intermetallic Sr₄Pt₂Bi₅ (space group P2/m)
functional: r2SCAN+rVV10
energy above hull (E_hull): 55 meV per atom
atomization energy per atom: 3.79 eV per atom
total DOS at the Fermi energy: 0.39 per eV per atom
bare electronic specific heat coefficient γ: 10.2 mJ/(mol K²)
density ρ: 8.70 g/cm^3
SOC-corrected formation energy: -0.791 eV per atom

MnAu3 (space group Pmmn)
functional: r2SCAN
energy above hull (E_hull): 9 meV per atom
atomization energy per atom: 3.60 eV per atom
total DOS at the Fermi energy: 0.36 per eV per atom
bare electronic specific heat coefficient γ: 3.44 mJ/(mol K²)
density ρ: 15.81 g/cm^3
SOC-corrected formation energy: -0.240 eV per atom